CsRbAs3 (space group Fmmm) / DFT-HSE06 / volume of the conventional unit cell 1558 Å³ / number of atoms in the cell 40
NbMoS2Se2 (space group Pm) / r²SCAN+D3(BJ) / volume of the conventional unit cell (Z = 2) 239.9 Å³
CaYTeSe (space group R3m) / DFT-PBEsol / volume of the conventional unit cell (hexagonal axes) 317.5 Å³ / number of formula units Z 3 / volume per atom 26.46 Å³
NaMoIn2F6 (space group I4/mmm) / DFT-r2SCAN / volume of the conventional unit cell (20 atoms) 316.2 Å³ / volume per atom 15.81 Å³